V3Cr2Ru(101) surface (P4/mmm, tetragonal), slab thickness = 5.5 Å | DFT-LDA | vacuum work function 3.80 eV
CrSeCl (Pmmn, orthorhombic) | r²SCAN+rVV10 | interlayer sliding barrier 6.32 meV/Å² | sliding energy barrier (higher value if there are two interlayer gaps) 6.32 meV/Å²